Simulation summary

trigonal YLiTe2 in P-3m1 / DFT (PBEsol) / volume of the unit cell: 109.1 Å³ / number of formula units Z: 1
cubic FeLuBa2O6 in Fm-3m / SevenNet-0 (machine-learned potential) (remark: not the ground state) / volume of the unit cell (40 atoms): 559.3 Å³
monoclinic Co3Sc6AsP2 in C2 / DFT (PBEsol) / volume of the unit cell (Z = 2): 390.6 Å³ / volume per atom: 16.27 Å³
orthorhombic Ni3S in Cmcm / PET-OMat-S (machine-learned potential) / volume of the unit cell: 190.6 Å³ / number of atoms in the cell: 16
tetragonal ZrGeO4 (zirconium orthogermanate) in I41/a / revPBE / volume of the unit cell (Z = 4): 262.6 Å³
NbNiSi in F-43m / DFT (PBEsol) / volume of the unit cell (12 atoms): 176.8 Å³ / volume per atom: 14.73 Å³
orthorhombic Sc7Ge2Te2 in Imm2 / DFT (r2SCAN) / volume of the unit cell: 493.5 Å³ / number of atoms in the cell: 22
Ni2In-type NiFeGe / DFT (r2SCAN) / volume of the unit cell: 72.78 Å³ / number of formula units Z: 2